Calculated properties

PBEsol+D3(BJ) run on Tl3BiTe4 (space group I4/mmm) finished: density of states N(E) averaged over approximately EF ± 0.2 eV = 0.501 states/eV per atom
r2SCAN+SOC run on AuTiB (space group Cmcm, no. 63) finished: density of states N(E) averaged over approximately EF ± 0.2 eV = 0.341 states/eV per atom
r2SCAN+SOC run on NbTe5 (space group Cmcm, no. 63), nanosheet, 1L finished: density of states N(E) averaged over approximately EF ± 0.2 eV = 0.399 states/eV per atom
r2SCAN run on GaZnY (space group Imm2, no. 44) finished: density of states N(E) averaged over approximately EF ± 0.2 eV = 0.568 states/eV per atom
r2SCAN+SOC run on BiInAu (10-10) (space group P6_3mc, no. 186), 7.8 Å thick layer finished: density of states N(E) averaged over approximately EF ± 0.2 eV = 0.434 states/eV per atom
r2SCAN run on NiRuCa2Ge2 (space group P-4m2, no. 115) finished: density of states N(E) averaged over approximately EF ± 0.2 eV = 0.578 states/eV per atom, directionally averaged bare plasma frequency = 3.350 eV, ab-plane unscreened plasma frequency = 3.405 eV, c-axis Drude plasma frequency = 3.237 eV, direction-averaged resistivity scaling figure of merit (ρ0λ) = 17.93 10⁻¹⁶ Ω m², ρ0λ within the basal plane = 16.98 10⁻¹⁶ Ω m²
HSE06 run on Ti2Ta2CN3 (space group Pm, no. 6), fixed Ta2W2CN3 cell finished: density of states N(E) averaged over approximately EF ± 0.2 eV = 0.159 states/eV per atom, DOS spin polarization near EF = -5.79 %, maximum site-projected spin moment = 0.635 μ_B
rVV10 run on ordered Hf0.5Ti0.5SeTe (space group P-3m1, no. 164), +0.5% [11-20] uniaxial strain finished: density of states N(E) averaged over approximately EF ± 0.2 eV = 0.519 states/eV per atom, energy difference ΔE with respect to the unstrained lattice = 0.140 meV/atom, tension-positive uniaxial stress = 0.390 GPa
rVV10 run on PdTa2S6 (space group C2/m, no. 12), (100) in-plane biaxial strain of +2% finished: density of states N(E) averaged over approximately EF ± 0.2 eV = 0.086 states/eV per atom, energy difference ΔE with respect to the unstrained lattice = 5.480 meV/atom, average in-plane normal stress (+ tensile, − compressive) = 2.232 GPa
HSE12 run on ZnRu2W (space group P4/mmm, no. 123), fixed WCo2Zn cell finished: density of states N(E) averaged over approximately EF ± 0.2 eV = 0.645 states/eV per atom, average band velocity magnitude at EF = 7.001 10⁵ m/s
HSE06 run on In5AgLa (space group P4/mmm, no. 123), (001) in-plane biaxial strain of -2.25% (remark: doubtful) finished: density of states N(E) averaged over approximately EF ± 0.2 eV = 0.335 states/eV per atom
HSE06 run on ordered ScP0.25Sb0.75 (space group Cmmm, no. 65) finished: density of states N(E) averaged over approximately EF ± 0.2 eV = 0.101 states/eV per atom